DFT results

compound & symmetry & functional & result \\
\hline
monoclinic ZrK3Se3 & C2/m, monoclinic & r2SCAN+rVV10 & m_h* (2° from c) 1.8 m₀; hole effective mass at 2° from the normal to the bc plane 2.7 m₀ \\
triclinic C10H21ClCuN3Si & P-1, triclinic & r2SCAN+rVV10 & hole effective mass at 5° from the b axis 9.0 m₀; m_h* (24° from a) 33 m₀ \\
monoclinic MnYO3 & P21/c, monoclinic & r2SCAN+U & hole mass parallel to the c-axis 1.5 m₀; hole eff. mass (b direction) 3.6 m₀; hole effective mass perpendicular to the bc plane 7.8 m₀ \\
monoclinic C7H7Br2N & P21/c, monoclinic & r2SCAN+rVV10 & effective hole mass m_h parallel to [101] 1.9 m₀; hole eff. mass (b direction) 9.6 m₀; m*_h (13° off [10−1]) 24 m₀ \\
tetragonal InNiIO6 & P42nm, tetragonal & r2SCAN & m_h* (ab plane) 25 m₀; hole mass parallel to the c-axis 13 m₀ \\
tetragonal ZnNa2SiS4 & I-4, tetragonal & r2SCAN & m_h* (ab plane) 2.4 m₀; hole mass parallel to the c-axis 3.6 m₀ \\
orthorhombic CoTe2O5 & Pnma, orthorhombic & r2SCAN+U & m_h* (∥ a) 2.3 m₀; hole eff. mass (b direction) 5.0 m₀; hole mass parallel to the c-axis 6.8 m₀ \\
tetragonal YCmV2O8 & I-4m2, tetragonal & r2SCAN & m_h* (ab plane) 23 m₀; hole mass parallel to the c-axis 6.1 m₀ \\
orthorhombic Ba4B2ON4 & Cmce, orthorhombic & r2SCAN & hole mass parallel to the c-axis 1.1 m₀; hole eff. mass (b direction) 1.1 m₀ \\
rhombohedral PmRbTe2 & R-3m, rhombohedral & r2SCAN+rVV10 & m_h* (ab plane) 0.39 m₀; hole mass parallel to the c-axis 2.3 m₀ \\
monoclinic C11H11NO2 & P21/m, monoclinic & r2SCAN+rVV10 & hole eff. mass (b direction) 1.8 m₀; m_h* (3° from c) 10 m₀; hole effective mass at 3° from the normal to the bc plane 29 m₀ \\
BaNiP2O7 & P-1 & r2SCAN+U & hole effective mass at 8° from the normal to the bc plane 19 m₀ \\
triclinic VPS4 & P-1, triclinic & r2SCAN+rVV10 & m*_h (19° off [01−1]) 5.2 m₀; m_h* (2° from a) 6.3 m₀; m*_h (16° off [011]) 8.6 m₀ \\
orthorhombic Rb2CsBO3 & Pmmn, orthorhombic & r2SCAN & m_h* (∥ a) 8.6 m₀; hole eff. mass (b direction) 16 m₀; hole mass parallel to the c-axis 18 m₀ \\
rhombohedral AuAg3O2 & R-3m, rhombohedral & r2SCAN & m_h* (ab plane) 1.1 m₀; hole mass parallel to the c-axis 0.33 m₀ \\
monoclinic Pu4CaO12 & C2/m, monoclinic & r2SCAN & hole eff. mass (b direction) 2.5 m₀; m_h* (∥ a) 18 m₀ \\
monoclinic IrTl2Br2F4 & C2/m, monoclinic & r2SCAN+rVV10 & hole eff. mass (b direction) 0.70 m₀; m_h* (16° from a) 2.6 m₀; m* of holes at 16° from the normal to (001) 12 m₀ \\
Dion–Jacobson Nb3Ca2KO10 & P21/m, monoclinic & r2SCAN & m_h* (∥ a) 1.4 m₀; hole eff. mass (b direction) 12 m₀ \\
monoclinic Cs2SiTe4 & C2/m, monoclinic & r2SCAN+rVV10 & hole eff. mass (b direction) 0.34 m₀; m_h* (17° from c) 2.4 m₀; hole effective mass at 17° from the normal to the bc plane 7.7 m₀ \\
triclinic Bi2Li4O5 & P-1, triclinic & r2SCAN & m*_h (19° off [111]) 1.6 m₀; m*_h (24° off [1−1−1]) 2.5 m₀; m*_h (16° off [01−1]) 3.0 m₀ \\
monoclinic In2Se2S & C2/m, monoclinic & r2SCAN+rVV10 & hole effective mass at 13° from the normal to the bc plane 0.45 m₀; hole eff. mass (b direction) 1.1 m₀; m_h* (13° from c) 2.0 m₀ \\
monoclinic MnFr2Br4 & P21/m, monoclinic & r2SCAN+U+rVV10 & hole eff. mass (b direction) 1.6 m₀; effective hole mass m_h parallel to [10−1] 18 m₀; m*_h (20° off [101]) 29 m₀ \\
YIr2O6 & P-31m & r2SCAN & m_h* (ab plane) 4.2 m₀; hole mass parallel to the c-axis 8.5 m₀ \\
rhombohedral Mn4ZnO8 & R-3m, rhombohedral & r2SCAN+U & m_h* (ab plane) 0.99 m₀ \\